Task: estimate the AMSET without the carriers' screening of phonons (r2SCAN's bands fitted to HSE06's, with spin-orbit coupling) result for SrPt$_{2}$As$_{2}$ (strontium platinum arsenide) [#14] (temperature: 600, bands: hse06, carriers: electrons, doping: 19).
Answer: μ$_{n}$ at 600 K from AMSET 67 cm2/V·s, electron mobility μ$_{e}$ at 600 K along the second-highest-mobility axis (AMSET) 69 cm2/V·s, fraction of electron scattering due to polar phonons in the pure crystal at 600 K 97 %, Fröhlich scattering rate for electrons in the pristine material at 600 K 60.7 per ps, electron mobility at n = 10¹⁹ cm⁻³ and 600 K (AMSET) 60 cm2/V·s and σ (AMSET, n$_{e}$ = 10¹⁹ cm⁻³, T = 600 K) 96 S/cm